Computed values

Formula; Space group; Functional; Result
tetragonal TiNbBi; P4/nmm, No. 129; DFT (PBEsol); "unit cell volume 115.4 Å³; number of formula units Z 2"
trigonal CdHgZnSe3; P3m1, No. 156; Stillinger-Weber (force field); "unit cell volume 156.2 Å³; number of formula units Z 1"
monoclinic Sn3SiGe2O12; P2, No. 3; DFT (PBE); unit cell volume (Z = 1) 290.8 Å³
trigonal Na3Sb(AsF6)2F6; P-3, No. 147; r2SCAN meta-GGA; unit cell volume (Z = 1) 337.9 Å³
orthorhombic MoW2O9; Cmmm, No. 65; SevenNet-l3i5 (machine-learned potential); unit cell volume (Z = 2) 375.2 Å³
AgGe2As3; Cmc21; r2SCAN+D4; unit cell volume (24 atoms) 566.4 Å³
weberite-type La3TaO7; Cmcm; r2SCAN+D3(BJ)+SOC; "unit cell volume 653.3 Å³; number of atoms in the cell 44"
hexagonal ZrO; -; MACE-MPA-0 (machine-learned potential); "unit cell volume 78.85 Å³; number of atoms in the cell 6"
Si2GeSn; P3m1; SevenNet-0 (machine-learned potential); "unit cell volume 97.98 Å³; number of atoms in the cell 4; volume per atom 24.50 Å³"
trigonal Ta3Nb5C8; P3m1, No. 156; PET-OMat-S (machine-learned potential); "unit cell volume (16 atoms) 187.2 Å³; volume per atom 11.70 Å³"
orthorhombic TiCrRu5Ir; Amm2, No. 38; PET-OMat-S (machine-learned potential); "unit cell volume 222.6 Å³; number of formula units Z 2; volume per atom 13.91 Å³"
Tl2Ag2HfTe4; C222; HSE06 hybrid DFT; "unit cell volume (18 atoms) 614.7 Å³; volume per atom 34.15 Å³"